Simulation summary

LiB6C (Amm2) (at 600 K) was studied in r2SCAN, where its phonon frequency at 50% of cumulative κ_lat (grain size 100 nm) equals 207 1/cm and its phonon frequency at 90% of cumulative κ_lat (grain size 100 nm) equals 617 1/cm.